In experiments on BeO (P63mc), the cohesive energy is 1183.1 kJ/mol (298.15 K, enthalpy of atomisation at 298 K). In experiments on BeO (alpha, hexagonal, P63mc), the density is 3 g/cm³.
Q: What does r2SCAN+rVV10 give for BeO (space group P6₃/mmc)?
A: The density is 2.57 g/cm³ and the cohesive energy is 6.24 eV/atom.

Task: estimate the r2SCAN+rVV10 result for PaON (space group Pnma) (no spin).
Answer: shear modulus 91.8 GPa and Young's modulus 240 GPa

Q: What does DFT (r2SCAN) give for BaSrPb (space group F-43m)?
A: The volume is 47.5 Å³ per atom.

In the lab, TiAl3 (I4/mmm) shows a resistivity of 20 μΩ cm (film, approximate value).
Task: estimate the DFT (r2SCAN) result for D022 TiAl₃.
Answer: resistivity at 300 K 9.6 μΩ cm

Q: What does r2SCAN+rVV10 give for TlIn₂Bi₂ (space group P3̄m1)?
A: The density is 8.53 g/cm³, the cohesive energy is 2.55 eV/atom and the states at Fermi level is 0.331 per eV per atom.

Task: estimate the DFT (r2SCAN) result for BaSnS₃ (space group Pnma).
Answer: formation energy -1.33 eV per atom

Task: estimate the DFT-PBE result for SnHfO₄ (space group Cmmm).
Answer: hole mass (harmonic mean over directions) 1.705 m_e

Task: estimate the DFT-PBE result for Tm₂MgPt₂ (space group P4/mbm).
Answer: formation energy -1.08 eV per atom

Q: What does r2SCAN+rVV10 give for MnHfTe₃ (space group R3̄)?
A: The density is 7.14 g/cm³, the energy above competing phases is 66 meV/atom and the cohesive energy is 4.28 eV/atom.

Q: What does hybrid DFT (HSE06) give for KNaMg2H6 (space group P-31m)?
A: The volume is 15.5 Å³ per atom.

Task: estimate the MACE-MPA-0 (machine-learned potential) result for ZrSnO4 (space group Cmmm) (-2% biaxial strain in the (010) plane) (remark: without LO-TO splitting).
Answer: highest zone-center phonon frequency 750 cm⁻¹

Task: estimate the DFT-PBEsol result for rutile ZnF₂ (at 3 GPa).
Answer: lowest optical phonon at the zone centre (negative if imaginary) 36.99 cm⁻¹, mean lattice thermal conductivity at 300 K 6.428 W/(m K), lattice thermal conductivity across the c axis at 300 K 5.751 W/(m K), lattice thermal conductivity along the c axis at 300 K 7.780 W/(m K) and mean lattice thermal conductivity at 300 K with a single isotope of each element 6.482 W/(m K)